When magnesium aluminum selenide (Mg3Al2Se6) (R-3m) is calculated with r²SCAN+rVV10, the sliding barrier ΔE_slide is 1.29 meV/Å² and the energy barrier for interlayer sliding at the more resistant gap if two exist is 1.29 meV/Å².

We ran r²SCAN+rVV10 on Cs2TaBr2Cl4 (I4/mmm) and found that its n(Cs 5p) per atom summed over filled states is 6.0, its centroid of the occupied Cs 5p PDOS (E_VBM = 0) is -8.96 eV, its n(Ta 5d) per atom summed over filled states is 3.4, its n(Br 4p) per atom summed over filled states is 5.5, its centroid of the occupied Br 4p PDOS (E_VBM = 0) is -3.80 eV and its n(Cl 3p) per atom summed over filled states is 5.5.

When GdSi2 on Si(001), with interfacial Be is calculated with r²SCAN with HSE06 band edges (remark: this method failed its lab check; 4f levels left out), the n-type SBH is 0.36 eV and the p-type SBH is 0.76 eV.

We ran r²SCAN on Mo substituting for Sc in 2H-ScCuO2 (P63/mmc) (1 in 8) (remark: doubtful) and found that its maximum atom-resolved spin moment is 1.928 μB.

When strontium vanadium oxide (SrV4O9) (P4/n) is calculated with r²SCAN+DMFT on the frontier bands at 600 K, the instantaneous on-site magnetic moment along a single axis from dynamical mean-field theory applied to the frontier bands is 1 μB.

When interstitial O in ferroelectric LiTaO3 (R3c) (in the growth that favours it most) is calculated with r²SCAN with HSE06 band edges, the E_form at the VBM (q = +1) is 1.47 eV, the E_form at the VBM (q = 0) is 2.99 eV and the E_form at the VBM (q = -2) is 8.58 eV.

We ran r²SCAN+rVV10 on CaAgSeBr (R-3m) and found that its n(Ag 4d) per atom summed over filled states is 9.9, its centroid of the occupied Ag 4d PDOS (E_VBM = 0) is -3.24 eV, its n(Se 4p) per atom summed over filled states is 5.2, its centroid of the occupied Se 4p PDOS (E_VBM = 0) is -2.26 eV, its n(Br 4p) per atom summed over filled states is 5.7 and its centroid of the occupied Br 4p PDOS (E_VBM = 0) is -2.64 eV.

We ran PBEsol+DMFT at 600 K with a fixed double counting on Nb7S8 (P3m1) and found that its magnetic-ion contribution to the states at the poorer edge of the DMFT gap (0 if there is no gap or a wide band sets it) is 0.00 %.

We ran r²SCAN+rVV10 with HSE06 band edges on hexagonal Nb5N6(10-10) on top of orthorhombic MgSiN2(010) (remark: this method failed a lab check: a barrier's change between two metals on one substrate) and found that its n-type SBH is 2.64 eV and its p-type SBH is 2.95 eV.

When Na5VCl8 (Cmmm) is calculated with r²SCAN+U+rVV10, the m_e* (DOS) is 8.3 m_0, the effective density of states for electrons at T = 300 K is 6e+20 per cm³, the E(next same-spin CB) − E(lowest CB) is 1.08 eV, the energy of the opposite-spin conduction band minimum above the CBM is 1.20 eV, the effective mass of a hole (m*_h) is 7.6 m_0 and the valence band DOS mass is 5.5 m_0.

When barium platinum zinc silicide (Ba2Pt3ZnSi4) (P-4m2) is calculated with r²SCAN, the real part ε_1 of the complex permittivity for 633 nm light is -5.4 and the ε_2 at 633 nm is 16.

We ran HSE on a Ti–vacancy defect pair (Ti_Hf–V_Si) in hafnon (HfSiO4) (remark: Ti_Hf–v_Si can rearrange into a lower defect) and found that its (3-/-) transition level above the valence band is 2.91 eV and its (3-/-) transition level below the conduction band is 4.33 eV.

When barium gadolinium zinc oxide (Ba5Gd8Zn4O21) (I4/m) is calculated with r²SCAN and HSE06, the static dielectric constant κ is 20.5.

When ordered CaS0.75Se0.25 (P4/mmm) is calculated with GGA-PBEsol, the lowest Γ-point phonon frequency excluding acoustic modes (imaginary reported as negative) is 73.32 cm-1, the average electronic part of the relative permittivity is 5.369, the directionally averaged long-wavelength refractive index is 2.317 and the birefringence (n_e − n_o) is -0.004.

When the Zr-Ga compound Zr3Ga5 (Pmmm) (at the lattice parameters of Ti3Ga5) is calculated with HSE12, the lowest Γ-point phonon frequency excluding acoustic modes (imaginary reported as negative) is 119.7 cm-1.

When the Pa-Ru compound PaRu3 (Pm-3m) is calculated with r²SCAN, the interband imaginary permittivity ε″ at 3 eV is 14 and the interband imaginary permittivity ε″ at 5 eV is 14.

When NiAs-type MgS (P63/mmc) is calculated with RPA@r²SCAN, the heat of formation is -1.80 eV/atom. When MgS (Fm-3m) is measured, the formation enthalpy is -347 kJ/mol (298 K).

We ran r²SCAN+rVV10 on RbKSiOSeS (P-1) and found that its magnitude of the O quadrupole coupling constant is 4.00 MHz, its max. NQR freq. (O) is 1.09 MHz, its principal EFG component V_zz at the Se site is 25.1 ×10²¹ V/m², its Se-site field-gradient asymmetry parameter is 0.29, its principal EFG component V_zz at the S site is 10.7 ×10²¹ V/m² and its S-site field-gradient asymmetry parameter is 0.14.

We ran r²SCAN on the Ba-Rh-Pd compound Ba6Rh2Pd (P-31m) and found that its elastic constant C11 is 34.7 GPa, its elastic constant C12 is 17.6 GPa, its elastic constant C13 is 13.7 GPa, its elastic constant C33 is 32.0 GPa, its elastic constant C44 is 8.0 GPa and its elastic constant C15 is -0.4 GPa.

We ran GGA-PBEsol on Ru3Si4 (C2/m) and found that its N(E) within ~0.2 eV of E_F is 0.370 states/eV per atom.

When HfMn2Al5 (I4/mmm) is calculated with r²SCAN, the Mn magnetic moment is 2.95 μB.

We ran r²SCAN on silver gallium sulfide (AgGa5S8) (P-42m) (600 K) and found that its upper cut-off frequency enclosing 50% of the integrated spectral thermal conductivity κ(ω) is 62 cm-1 and its upper cut-off frequency enclosing 90% of the integrated spectral thermal conductivity κ(ω) is 120 cm-1.

We ran r²SCAN on the Ti-V-Mn-Fe compound TiVMnFe (P4mm) and found that its bulk modulus K is 88 GPa.

We ran r²SCAN on HgB12H12 (C2/c) and found that its average atomic basin volume of mercury from Bader analysis is 22.4 Å3, its average atomic basin volume of boron from Bader analysis is 6.6 Å3 and its average atomic basin volume of hydrogen from Bader analysis is 10.6 Å3.

We ran non-SCC DFTB (tight binding) on wurtzite BN (+1.12% shear, axes [1-100] and [11-20]) and found that its ΔE vs. the undeformed cell is 0.772 meV atom⁻¹ and its shear component of the stress tensor is 3.469 GPa.

We ran GGA-PBEsol on NbVInC (P63mc) (wavelength: 633, thickness: 10) and found that its mean absorption cross section per unit volume of a small sphere in water at wavelengths from 400 to 700 nm is 11.0 μm² per μm³, its mean absorption cross section per unit volume of a small sphere in water at wavelengths from 700 to 1350 nm is 5.1 μm² per μm³ and its average interband ε_2 from 800 to 2500 nm is 26.8.

We ran r²SCAN+U on cesium manganese tin oxide (Cs2MnSnO4) (I-4) and found that its heat of formation is -1.83 eV/atom.

We ran vdW-DF3-opt2 on aluminum indium phosphide (Al2InP3) (P6_322) and found that its heat of formation is -0.19 eV/atom.

We ran r²SCAN on the Y-Co-Au compound Y6CoAu2 (P2_1/c) and found that its heat of formation is -0.42 eV/atom.

We ran HSE on cadmium zinc oxide (Cd4ZnO5) (I4) and found that its high-frequency dielectric constant is 5.08, its index of refraction (n) is 2.25, its optical anisotropy Δn is 0.006, its R (below E_g) is 0.148 and its clamped-ion polarisability is 17.1 Å³ per formula unit.

We ran r²SCAN on the Zr-Ta compound ZrTa (P4/nmm) and found that its shear modulus of elasticity is 49.5 GPa, its Young's modulus of elasticity is 131 GPa, its negative ratio of transverse to axial strain is 0.32, its volumetric mass density is 11 g/cc, its bulk modulus (K) is 123 GPa and its universal anisotropy index A^U is 0.15.

We ran r²SCAN+rVV10 on MgGe3N4 (P2_12_12_1) and found that its bulk modulus K is 133 GPa.